Computed values

formula	symmetry	system	functional	remark	result
Sb$_{3}$AsTe$_{6}$	P2$_{1}$/m	electrons in the conduction band	r2SCAN + SOC	The undoped crystal's own electrons and holes change the coefficient by 10 μV/K or more up to 10¹⁸ per cm³ at 300 K, up to 10¹⁹ at 600 K and up to 10²⁰ at 900 K, and the second set's often at heavier doping and lower temperature too. Those values hang on the gap, and on giving electrons and holes the same relaxation time. r2SCAN usually makes a gap too narrow. HSE06 gives these bands a gap of 0.28 eV	thermopower at 900 K for a doping level of 1e+18 cm⁻³ -91 μV/K; thermopower at 900 K for a doping level of 1e+19 cm⁻³ -100 μV/K; thermopower at 900 K for a doping level of 1e+20 cm⁻³ -134 μV/K; thermopower at 900 K for a doping level of 1e+21 cm⁻³ -61 μV/K
Cd$_{3}$HgTe$_{4}$	I$\bar{4}$2m	electrons in the conduction band	r2SCAN + SOC	The undoped crystal's own electrons and holes change the coefficient by 10 μV/K or more up to 10¹⁸ per cm³ at 900 K, and the second set's often at heavier doping and lower temperature too. Those values hang on the gap, and on giving electrons and holes the same relaxation time. r2SCAN usually makes a gap too narrow. HSE06 gives these bands a gap of 0.87 eV	thermopower at 900 K for a doping level of 1e+18 cm⁻³ -256 μV/K; thermopower at 900 K for a doping level of 1e+19 cm⁻³ -139 μV/K
Al$_{2}$Cu$_{2}$Se$_{3}$S	C2	electrons in the conduction band	HSE06 + SOC	-	thermopower at 900 K for a doping level of 1e+18 cm⁻³ -438 μV/K; thermopower at 900 K for a doping level of 1e+19 cm⁻³ -249 μV/K; thermopower at 900 K for a doping level of 1e+20 cm⁻³ -124 μV/K
GeAs$_{2}$O$_{7}$	P$\bar{1}$	electrons in the conduction band	r2SCAN + SOC	-	thermopower at 900 K for a doping level of 1e+18 cm⁻³ -535 μV/K; thermopower at 900 K for a doping level of 1e+19 cm⁻³ -338 μV/K; thermopower at 900 K for a doping level of 1e+20 cm⁻³ -156 μV/K
LaY7O12	C2/c	electrons	HSE06 + SOC	-	thermopower at 900 K for a doping level of 1e+18 cm⁻³ -582 μV/K; thermopower at 900 K for a doping level of 1e+19 cm⁻³ -385 μV/K; thermopower at 900 K for a doping level of 1e+20 cm⁻³ -201 μV/K; thermopower at 900 K for a doping level of 1e+21 cm⁻³ -71 μV/K
zircon-type thulium orthovanadate	-	hole transport	hybrid DFT (HSE06)	-	thermopower at 900 K for a doping level of 1e+18 cm⁻³ 865 μV/K; thermopower at 900 K for a doping level of 1e+19 cm⁻³ 667 μV/K; thermopower at 900 K for a doping level of 1e+20 cm⁻³ 469 μV/K; thermopower at 900 K for a doping level of 1e+21 cm⁻³ 275 μV/K
SrMg2FeH8	P-3m1	electrons	r2SCAN + SOC	-	thermopower at 900 K for a doping level of 1e+18 cm⁻³ -704 μV/K; thermopower at 900 K for a doping level of 1e+19 cm⁻³ -506 μV/K; thermopower at 900 K for a doping level of 1e+20 cm⁻³ -309 μV/K; thermopower at 900 K for a doping level of 1e+21 cm⁻³ -130 μV/K
Li$_{4}$TiO$_{4}$ (lithium orthotitanate)	Cmcm	electrons in the conduction band	r2SCAN + SOC	The electrons are so heavy that they may hop rather than move in bands, which the calculation assumes	thermopower at 900 K for a doping level of 1e+18 cm⁻³ -830 μV/K; thermopower at 900 K for a doping level of 1e+19 cm⁻³ -632 μV/K; thermopower at 900 K for a doping level of 1e+20 cm⁻³ -434 μV/K; thermopower at 900 K for a doping level of 1e+21 cm⁻³ -233 μV/K
GaBiSr$_{2}$O$_{6}$	I4/m	electrons in the conduction band	r2SCAN + SOC	The undoped crystal's own electrons and holes change the coefficient by 10 μV/K or more up to 10¹⁸ per cm³ at 900 K, and the second set's often at heavier doping and lower temperature too. Those values hang on the gap, and on giving electrons and holes the same relaxation time. r2SCAN usually makes a gap too narrow. HSE06 gives these bands a gap of 1.80 eV	thermopower at 900 K for a doping level of 1e+18 cm⁻³ -469 μV/K; thermopower at 900 K for a doping level of 1e+19 cm⁻³ -307 μV/K; thermopower at 900 K for a doping level of 1e+20 cm⁻³ -134 μV/K
In$_{2}$Zn$_{2}$S$_{5}$	R3m	electrons in the conduction band	HSE06 + SOC	-	thermopower at 900 K for a doping level of 1e+18 cm⁻³ -420 μV/K; thermopower at 900 K for a doping level of 1e+19 cm⁻³ -250 μV/K; thermopower at 900 K for a doping level of 1e+20 cm⁻³ -95 μV/K
BeLiAs	P4/nmm	hole transport	r2SCAN + SOC	-	thermopower at 900 K for a doping level of 1e+18 cm⁻³ 671 μV/K; thermopower at 900 K for a doping level of 1e+19 cm⁻³ 473 μV/K; thermopower at 900 K for a doping level of 1e+20 cm⁻³ 279 μV/K; thermopower at 900 K for a doping level of 1e+21 cm⁻³ 109 μV/K
olivine-type Mg$_{2}$GeS$_{4}$	-	electrons in the conduction band	HSE06 + SOC	-	thermopower at 900 K for a doping level of 1e+18 cm⁻³ -647 μV/K; thermopower at 900 K for a doping level of 1e+19 cm⁻³ -450 μV/K; thermopower at 900 K for a doping level of 1e+20 cm⁻³ -256 μV/K; thermopower at 900 K for a doping level of 1e+21 cm⁻³ -88 μV/K
Al$_{5}$C$_{3}$N	P6$_{3}$/mmc	electrons in the conduction band	r2SCAN + SOC	-	thermopower at 900 K for a doping level of 1e+18 cm⁻³ -626 μV/K; thermopower at 900 K for a doping level of 1e+19 cm⁻³ -428 μV/K; thermopower at 900 K for a doping level of 1e+20 cm⁻³ -237 μV/K; thermopower at 900 K for a doping level of 1e+21 cm⁻³ -77 μV/K
LiTaO3	Pnma	holes	HSE06 + SOC	-	thermopower at 900 K for a doping level of 1e+18 cm⁻³ 832 μV/K; thermopower at 900 K for a doping level of 1e+19 cm⁻³ 634 μV/K; thermopower at 900 K for a doping level of 1e+20 cm⁻³ 436 μV/K; thermopower at 900 K for a doping level of 1e+21 cm⁻³ 239 μV/K
TaCuO$_{3}$	Pnma	hole transport	r2SCAN + SOC	The undoped crystal's own electrons and holes change the coefficient by 10 μV/K or more up to 10¹⁸ per cm³ at 600 K and up to 10²⁰ at 900 K, and the second set's often at heavier doping and lower temperature too. Those values, of which some even have their sign reversed, hang on the gap, and on giving electrons and holes the same relaxation time. r2SCAN usually makes a gap too narrow. HSE06 gives these bands a gap of 2.03 eV; The holes are so heavy that they may hop rather than move in bands, which the calculation assumes	thermopower at 900 K for a doping level of 1e+18 cm⁻³ -545 μV/K; thermopower at 900 K for a doping level of 1e+19 cm⁻³ -409 μV/K; thermopower at 900 K for a doping level of 1e+20 cm⁻³ 407 μV/K; thermopower at 900 K for a doping level of 1e+21 cm⁻³ 285 μV/K
Ba3Lu2O6	I4/mmm	electrons	HSE06 + SOC	-	thermopower at 900 K for a doping level of 1e+18 cm⁻³ -639 μV/K; thermopower at 900 K for a doping level of 1e+19 cm⁻³ -440 μV/K; thermopower at 900 K for a doping level of 1e+20 cm⁻³ -242 μV/K; thermopower at 900 K for a doping level of 1e+21 cm⁻³ -66 μV/K
TiLu$_{2}$O$_{5}$	C2/c	electrons in the conduction band	r2SCAN + SOC	-	thermopower at 900 K for a doping level of 1e+18 cm⁻³ -825 μV/K; thermopower at 900 K for a doping level of 1e+19 cm⁻³ -627 μV/K; thermopower at 900 K for a doping level of 1e+20 cm⁻³ -428 μV/K; thermopower at 900 K for a doping level of 1e+21 cm⁻³ -231 μV/K
Ag$_{5}$PO$_{4}$Te	P4/nmm	electrons in the conduction band	HSE06 + SOC	-	thermopower at 900 K for a doping level of 1e+18 cm⁻³ -497 μV/K; thermopower at 900 K for a doping level of 1e+19 cm⁻³ -303 μV/K; thermopower at 900 K for a doping level of 1e+20 cm⁻³ -133 μV/K
Cs$_{2}$KRhC$_{6}$N$_{6}$	P2$_{1}$/c	hole transport	HSE06 + SOC	The holes are so heavy that they may hop rather than move in bands, which the calculation assumes	thermopower at 900 K for a doping level of 1e+18 cm⁻³ 816 μV/K; thermopower at 900 K for a doping level of 1e+19 cm⁻³ 618 μV/K; thermopower at 900 K for a doping level of 1e+20 cm⁻³ 419 μV/K; thermopower at 900 K for a doping level of 1e+21 cm⁻³ 220 μV/K
Sr7H12Cl2	P-6	electrons	r2SCAN + SOC	-	thermopower at 900 K for a doping level of 1e+18 cm⁻³ -818 μV/K; thermopower at 900 K for a doping level of 1e+19 cm⁻³ -619 μV/K; thermopower at 900 K for a doping level of 1e+20 cm⁻³ -421 μV/K; thermopower at 900 K for a doping level of 1e+21 cm⁻³ -222 μV/K
CaTiO$_{3}$ (calcium titanium trioxide)	Imma	hole transport	r2SCAN + SOC	-	thermopower at 900 K for a doping level of 1e+18 cm⁻³ 819 μV/K; thermopower at 900 K for a doping level of 1e+19 cm⁻³ 621 μV/K; thermopower at 900 K for a doping level of 1e+20 cm⁻³ 424 μV/K; thermopower at 900 K for a doping level of 1e+21 cm⁻³ 238 μV/K
La$_{4}$N$_{2}$Se$_{2}$S	C2/m	electrons in the conduction band	HSE06 + SOC	-	thermopower at 900 K for a doping level of 1e+18 cm⁻³ -668 μV/K; thermopower at 900 K for a doping level of 1e+19 cm⁻³ -470 μV/K; thermopower at 900 K for a doping level of 1e+20 cm⁻³ -272 μV/K; thermopower at 900 K for a doping level of 1e+21 cm⁻³ -86 μV/K
Sr$_{3}$B$_{2}$S$_{6}$	C2/c	electrons in the conduction band	HSE06 + SOC	-	thermopower at 900 K for a doping level of 1e+18 cm⁻³ -744 μV/K; thermopower at 900 K for a doping level of 1e+19 cm⁻³ -546 μV/K; thermopower at 900 K for a doping level of 1e+20 cm⁻³ -348 μV/K; thermopower at 900 K for a doping level of 1e+21 cm⁻³ -152 μV/K
MgB9N	R-3m	electrons	HSE06 + SOC	-	thermopower at 900 K for a doping level of 1e+18 cm⁻³ -647 μV/K; thermopower at 900 K for a doping level of 1e+19 cm⁻³ -449 μV/K; thermopower at 900 K for a doping level of 1e+20 cm⁻³ -260 μV/K; thermopower at 900 K for a doping level of 1e+21 cm⁻³ -113 μV/K
Ag3CuS2	I41/a	holes	HSE06 + SOC	-	thermopower at 900 K for a doping level of 1e+18 cm⁻³ 798 μV/K; thermopower at 900 K for a doping level of 1e+19 cm⁻³ 599 μV/K; thermopower at 900 K for a doping level of 1e+20 cm⁻³ 401 μV/K; thermopower at 900 K for a doping level of 1e+21 cm⁻³ 203 μV/K
cubic zinc fluorozirconate	-	hole transport	r2SCAN + SOC	-	thermopower at 900 K for a doping level of 1e+18 cm⁻³ 857 μV/K; thermopower at 900 K for a doping level of 1e+19 cm⁻³ 658 μV/K; thermopower at 900 K for a doping level of 1e+20 cm⁻³ 460 μV/K; thermopower at 900 K for a doping level of 1e+21 cm⁻³ 260 μV/K
3R-molybdenum sulfoselenide	-	hole transport	HSE06 + SOC	-	thermopower at 900 K for a doping level of 1e+18 cm⁻³ 602 μV/K; thermopower at 900 K for a doping level of 1e+19 cm⁻³ 408 μV/K; thermopower at 900 K for a doping level of 1e+20 cm⁻³ 218 μV/K; thermopower at 900 K for a doping level of 1e+21 cm⁻³ 87 μV/K
Ag2In2Te3Se	C2	electrons	r2SCAN + SOC	The undoped crystal's own electrons and holes change the coefficient by 10 μV/K or more up to 10¹⁸ per cm³ at 900 K, and the second set's often at heavier doping and lower temperature too. Those values hang on the gap, and on giving electrons and holes the same relaxation time. r2SCAN usually makes a gap too narrow. HSE06 gives these bands a gap of 0.79 eV	thermopower at 900 K for a doping level of 1e+18 cm⁻³ -203 μV/K; thermopower at 900 K for a doping level of 1e+19 cm⁻³ -147 μV/K
ilmenite-type zinc metatitanate	-	electrons in the conduction band	r2SCAN + SOC	-	thermopower at 900 K for a doping level of 1e+18 cm⁻³ -877 μV/K; thermopower at 900 K for a doping level of 1e+19 cm⁻³ -679 μV/K; thermopower at 900 K for a doping level of 1e+20 cm⁻³ -480 μV/K; thermopower at 900 K for a doping level of 1e+21 cm⁻³ -281 μV/K
Ga$_{3}$Rh	P4$_{2}$/mnm	hole transport	HSE06 + SOC	-	thermopower at 900 K for a doping level of 1e+18 cm⁻³ -3 μV/K; thermopower at 900 K for a doping level of 1e+19 cm⁻³ -3 μV/K; thermopower at 900 K for a doping level of 1e+20 cm⁻³ -1 μV/K; thermopower at 900 K for a doping level of 1e+21 cm⁻³ 11 μV/K
FeGeSe	P2$_{1}$/c	hole transport	r2SCAN + SOC	The undoped crystal's own electrons and holes change the coefficient by 10 μV/K or more up to 10²⁰ per cm³ at 600 K and up to 10²⁰ at 900 K, and the second set's often at heavier doping and lower temperature too. Those values, of which some even have their sign reversed, hang on the gap, and on giving electrons and holes the same relaxation time. r2SCAN usually makes a gap too narrow	thermopower at 900 K for a doping level of 1e+18 cm⁻³ -144 μV/K; thermopower at 900 K for a doping level of 1e+19 cm⁻³ -124 μV/K; thermopower at 900 K for a doping level of 1e+20 cm⁻³ 94 μV/K; thermopower at 900 K for a doping level of 1e+21 cm⁻³ 257 μV/K
YLa$_{2}$SbO$_{7}$	Imma	electrons in the conduction band	r2SCAN + SOC	-	thermopower at 900 K for a doping level of 1e+18 cm⁻³ -562 μV/K; thermopower at 900 K for a doping level of 1e+19 cm⁻³ -365 μV/K; thermopower at 900 K for a doping level of 1e+20 cm⁻³ -180 μV/K; thermopower at 900 K for a doping level of 1e+21 cm⁻³ -48 μV/K